DFT results

When BiSb$_3$Si$_2$O$_{10}$ (P1, triclinic) is calculated with GGA-PBEsol, the ΔE$_f$ is -1.88 eV atom⁻¹.
When Pd$_8$Te (I4/mmm, tetragonal) is calculated with r2SCAN meta-GGA, the ΔE$_f$ is -0.14 eV atom⁻¹.
When SrCo$_2$Ge$_2$ (I4/mmm, tetragonal) is calculated with r²SCAN+rVV10, the ΔE$_f$ is -0.38 eV atom⁻¹.
We ran r²SCAN+D4 on Si$_2$S (Cmcm, orthorhombic) and found that its ΔE$_f$ is -0.28 eV atom⁻¹.
We ran r²SCAN+rVV10 on huangite (CaAl$_6$(SO$_4$)$_4$(OH)$_{12}$) and found that its ΔE$_f$ is -2.06 eV atom⁻¹.
We ran HSE06 hybrid DFT on ordered Cs$_{1.5}$Rb$_{0.5}$AuP (Pm, monoclinic) and found that its ΔE$_f$ is -0.48 eV atom⁻¹.
We ran r2SCAN meta-GGA on D022 NbPd$_3$ and found that its ΔE$_f$ is -0.44 eV atom⁻¹.
We ran r2SCAN meta-GGA on Mg$_2$In$_5$ (C2/c, monoclinic) and found that its ΔE$_f$ is -0.05 eV atom⁻¹.